Calculated properties

Crystal & Symmetry & Functional & Result \\
\hline
CoRh$_2$Ir & Cm & r2SCAN & distance to the convex hull 41 meV/atom; E$_{coh}$ per atom 5.67 eV per atom; total density of states (TDOS) at E$_F$ 0.98 per eV per atom; bare electronic specific heat coefficient γ 9.20 mJ/(mol K²); crystal density 14.28 g cm⁻³; formation energy per atom including spin-orbit coupling 0.006 eV per atom \\
Ba$_2$RhPt$_3$As$_4$ & P$\bar{4}$m2 & r2SCAN & distance to the convex hull 88 meV/atom; E$_{coh}$ per atom 4.64 eV per atom; total density of states (TDOS) at E$_F$ 0.56 per eV per atom; bare electronic specific heat coefficient γ 13.2 mJ/(mol K²); crystal density 10.03 g cm⁻³; formation energy per atom including spin-orbit coupling -0.825 eV per atom \\
ScMg$_2$Ni & I4/mmm & r2SCAN & distance to the convex hull 48 meV/atom; E$_{coh}$ per atom 3.22 eV per atom; total density of states (TDOS) at E$_F$ 0.61 per eV per atom; bare electronic specific heat coefficient γ 5.80 mJ/(mol K²); crystal density 3.36 g cm⁻³ \\
NaMgHg$_2$F$_8$ & C2/m & r2SCAN & distance to the convex hull 65 meV/atom; E$_{coh}$ per atom 3.15 eV per atom; total density of states (TDOS) at E$_F$ 0.30 per eV per atom; bare electronic specific heat coefficient γ 8.4 mJ/(mol K²); crystal density 5.80 g cm⁻³; formation energy per atom including spin-orbit coupling -2.250 eV per atom \\
NaSrPt$_6$B$_2$ & P6/mmm & r2SCAN & distance to the convex hull 19 meV/atom; E$_{coh}$ per atom 5.55 eV per atom; total density of states (TDOS) at E$_F$ 0.27 per eV per atom; bare electronic specific heat coefficient γ 6.4 mJ/(mol K²); crystal density 14.08 g cm⁻³; formation energy per atom including spin-orbit coupling -0.583 eV per atom \\
TiIrGe & Pnma & r2SCAN & distance to the convex hull 0.0 meV/atom; E$_{coh}$ per atom 6.01 eV per atom; total density of states (TDOS) at E$_F$ 0.77 per eV per atom; bare electronic specific heat coefficient γ 5.46 mJ/(mol K²); crystal density 11.37 g cm⁻³; formation energy per atom including spin-orbit coupling -0.768 eV per atom \\
FeNi$_2$Pt & I$\bar{4}$m2 & r2SCAN & distance to the convex hull 32 meV/atom; E$_{coh}$ per atom 5.12 eV per atom; total density of states (TDOS) at E$_F$ 0.97 per eV per atom; bare electronic specific heat coefficient γ 9.16 mJ/(mol K²); crystal density 12.49 g cm⁻³; formation energy per atom including spin-orbit coupling -0.207 eV per atom \\
BaSr$_6$Mg$_6$ & Immm & r2SCAN & distance to the convex hull 90 meV/atom; E$_{coh}$ per atom 1.76 eV per atom; total density of states (TDOS) at E$_F$ 1.03 per eV per atom; bare electronic specific heat coefficient γ 31.5 mJ/(mol K²); crystal density 2.59 g cm⁻³ \\
Ca$_2$YZn$_3$ & P4/mmm & r2SCAN & distance to the convex hull 26 meV/atom; E$_{coh}$ per atom 2.40 eV per atom; total density of states (TDOS) at E$_F$ 0.59 per eV per atom; bare electronic specific heat coefficient γ 8.34 mJ/(mol K²); crystal density 4.26 g cm⁻³ \\
Ta$_2$FeSi$_2$ & C2/m & r2SCAN & distance to the convex hull 56 meV/atom; E$_{coh}$ per atom 6.48 eV per atom; total density of states (TDOS) at E$_F$ 0.43 per eV per atom; bare electronic specific heat coefficient γ 5.05 mJ/(mol K²); crystal density 11.23 g cm⁻³; formation energy per atom including spin-orbit coupling -0.496 eV per atom \\
LaAg$_3$Al$_2$ & Cmcm & r2SCAN & distance to the convex hull 49 meV/atom; E$_{coh}$ per atom 3.60 eV per atom; total density of states (TDOS) at E$_F$ 0.43 per eV per atom; bare electronic specific heat coefficient γ 6.06 mJ/(mol K²); crystal density 6.90 g cm⁻³ \\
Sr$_2$AlIrO$_6$ & Fm$\bar{3}$m & r2SCAN & distance to the convex hull 0.0 meV/atom; E$_{coh}$ per atom 5.61 eV per atom; total density of states (TDOS) at E$_F$ 0.28 per eV per atom; bare electronic specific heat coefficient γ 6.5 mJ/(mol K²); crystal density 7.11 g cm⁻³; formation energy per atom including spin-orbit coupling -2.488 eV per atom \\